DFT results

When TmNiSb (110) [F-43m] covered by BeSe (110) [F-43m] is calculated with r2SCAN+rVV10, the W_sep is 0.716 J m⁻², the shortest nearest-neighbor distance across the interface is 2.38 Å and the dipole potential step across the interface is 0.861 eV. We ran r2SCAN+rVV10 on Bi2Te3 (0001) [R-3m] covered by PbTiO3 (110) [Pm-3m] and found that its W_sep is 0.29 J m⁻² and its shortest nearest-neighbor distance across the interface is 3.28 Å. When I4/mmm Sm2O2Te(103) on P-4m2 AlInAs2(100) [zincblende (110)] is calculated with r2SCAN+rVV10, the W_sep is 0.95 J m⁻², the shortest nearest-neighbor distance across the interface is 1.82 Å and the dipole potential step across the interface is -1.62 eV. We ran r2SCAN+rVV10 on Ni5Ge3 (100) [C2] covered by ScAl3 (100) [Pm-3m] and found that its W_sep is 3.71 J m⁻², its shortest nearest-neighbor distance across the interface is 2.26 Å and its contact potential across the interface is -0.38 eV. When R-3m PdCoO2(0001) on P6/mmm LaGa2(0001), fit 3 is calculated with r2SCAN+rVV10, the W_sep is 5.37 J m⁻², the shortest nearest-neighbor distance across the interface is 2.22 Å and the contact potential across the interface is 4.44 eV. We ran r2SCAN+rVV10 on I4/mcm Co2B(101) on Cmcm YSi(001) and found that its W_sep is 3.01 J m⁻², its shortest nearest-neighbor distance across the interface is 2.12 Å and its contact potential across the interface is 1.30 eV. When LaAlO3 (10-14) [R-3c] covered by AlP (110) [F-43m] is calculated with r2SCAN+rVV10, the W_sep is 2.10 J m⁻², the shortest nearest-neighbor distance across the interface is 1.82 Å and the dipole potential step across the interface is 2.00 eV. We ran r2SCAN+rVV10 on P-62m Pt2Ge(10-10) on Fm-3m Cu(110), fit 4 and found that its W_sep is 3.49 J m⁻², its shortest nearest-neighbor distance across the interface is 2.39 Å and its contact potential across the interface is 0.550 eV. When W (110) in contact with NbN (001) is calculated with r2SCAN+rVV10, the W_sep is 3.48 J m⁻², the W_adh (upper limit 2 × metal surface energy) is 3.48 J m⁻², the equilibrium contact angle is 96 deg and the separation between the metal and substrate slabs is 2.13 Å. We ran r2SCAN+rVV10 on Fm-3m LaTe(100) on P6/mmm AlB2(10-12) and found that its W_sep is 1.74 J m⁻², its shortest nearest-neighbor distance across the interface is 2.53 Å and its contact potential across the interface is -2.17 eV. When InSe (0001) [R3m] covered by NiTe2 (0001) [P-3m1] is calculated with r2SCAN+rVV10 (remark: this method failed a lab check: work of separation), the W_sep is 0.324 J m⁻². We ran r2SCAN+rVV10 on CsS (011) [Immm] covered by SrS (100) [Fm-3m] and found that its W_sep is 0.248 J m⁻², its shortest nearest-neighbor distance across the interface is 3.43 Å and its dipole potential step across the interface is 0.743 eV. When Ga2AsP (112) [P-4m2] [zincblende (110)] covered by Mg (0001) [P63/mmc] is calculated with r2SCAN+rVV10 (remark: this method failed a lab check: work of separation), the W_sep is 1.12 J m⁻². When ZrO2 (110) [Fm-3m] covered by InTaO4 (110) [P2/c] is calculated with r2SCAN+rVV10, the W_sep is 3.02 J m⁻², the shortest nearest-neighbor distance across the interface is 2.00 Å and the dipole potential step across the interface is 1.29 eV. When InP (110) [F-43m] covered by ScNiSb (110) [F-43m] is calculated with r2SCAN+rVV10, the W_sep is 2.14 J m⁻², the shortest nearest-neighbor distance across the interface is 2.26 Å and the dipole potential step across the interface is -0.176 eV. When HfZrO4 (001) [P-1] [baddeleyite (001)] covered by HfO2 (010) [Pbca] is calculated with r2SCAN+rVV10, the W_sep is 3.34 J m⁻², the shortest nearest-neighbor distance across the interface is 2.02 Å and the dipole potential step across the interface is -0.0940 eV. We ran r2SCAN+rVV10 on Imma Zn2SnO4(010) [spinel (110)] on P21/m TiS3(001) and found that its W_sep is 0.46 J m⁻², its shortest nearest-neighbor distance across the interface is 2.88 Å and its dipole potential step across the interface is 0.80 eV. When TiIr3 (110) [Pm-3m] covered by SrSn (111) [Cmcm] is calculated with r2SCAN+rVV10, the W_sep is 3.06 J m⁻², the shortest nearest-neighbor distance across the interface is 2.61 Å and the contact potential across the interface is -1.30 eV. When P63mc PbI2(0001) on Pnma Sb2S3(100) is calculated with r2SCAN+rVV10, the W_sep is 0.179 J m⁻², the shortest nearest-neighbor distance across the interface is 3.74 Å and the dipole potential step across the interface is -0.0716 eV. We ran r2SCAN+rVV10 on BiFeO3 (11-20) [R3c] covered by GaAs (110) [F-43m] and found that its W_sep is 1.39 J m⁻², its shortest nearest-neighbor distance across the interface is 1.87 Å and its dipole potential step across the interface is 0.127 eV. We ran r2SCAN+rVV10 on AgAlSe2 (101) [I-42d] covered by TiPtSn (100) [F-43m] and found that its W_sep is 1.33 J m⁻², its shortest nearest-neighbor distance across the interface is 2.42 Å and its dipole potential step across the interface is -0.72 eV. We ran r2SCAN+rVV10 on NaHoS2 (0001) [R-3m] covered by ZnS (110) [F-43m], coincidence cell 4 and found that its W_sep is 0.244 J m⁻², its shortest nearest-neighbor distance across the interface is 2.72 Å and its dipole potential step across the interface is 0.495 eV. When MgSc2S4 (100) [Fd-3m] covered by MgIn2S4 (100) [Fd-3m] is calculated with r2SCAN+rVV10, the W_sep is 2.25 J m⁻², the shortest nearest-neighbor distance across the interface is 2.43 Å and the dipole potential step across the interface is -0.347 eV. When Os (10-10) [P63/mmc] covered by AuZn (100) [Pm-3m] is calculated with r2SCAN+rVV10, the W_sep is 3.86 J m⁻², the shortest nearest-neighbor distance across the interface is 2.60 Å and the contact potential across the interface is -0.67 eV. We ran r2SCAN+rVV10 on Ga2O3 (100) [C2/m] covered by Mg3NF3 (100) [Pm-3m] and found that its W_sep is 1.92 J m⁻², its shortest nearest-neighbor distance across the interface is 2.00 Å and its dipole potential step across the interface is -0.533 eV. When NaBr (100) [Fm-3m] covered by Ta (100) [Im-3m] is calculated with r2SCAN+rVV10 (remark: this method failed a lab check: work of separation), the W_sep is 0.47 J m⁻². When PbSe (111) [Fm-3m] covered by WS2 (0001) [P63/mmc] is calculated with r2SCAN+rVV10, the W_sep is 0.258 J m⁻², the shortest nearest-neighbor distance across the interface is 3.25 Å and the dipole potential step across the interface is 0.462 eV. When Ba3GeO (010) [Pnma] covered by Au (111) [Fm-3m] is calculated with r2SCAN+rVV10 (remark: this method failed a lab check: work of separation), the W_sep is 1.20 J m⁻². We ran r2SCAN+rVV10 on CdTe (110) [F-43m] covered by Li2AgSb (110) [F-43m] and found that its W_sep is 0.960 J m⁻², its shortest nearest-neighbor distance across the interface is 2.79 Å and its dipole potential step across the interface is 0.115 eV. When P3121 AlAsO4(0001) on P-3m1 Ho2O2Se(0001) is calculated with r2SCAN+rVV10, the W_sep is 1.28 J m⁻², the shortest nearest-neighbor distance across the interface is 1.73 Å and the dipole potential step across the interface is 0.56 eV. When Fddd TiGe2(010) on R-3m Sb(0001) is calculated with r2SCAN+rVV10, the W_sep is 0.88 J m⁻², the shortest nearest-neighbor distance across the interface is 2.78 Å and the contact potential across the interface is 0.40 eV. We ran r2SCAN+rVV10 on InGaP2 (100) [P-4m2] [zincblende (110)] covered by Bi2O2Se (103) [I4/mmm] and found that its W_sep is 0.73 J m⁻², its shortest nearest-neighbor distance across the interface is 1.63 Å and its dipole potential step across the interface is -0.98 eV.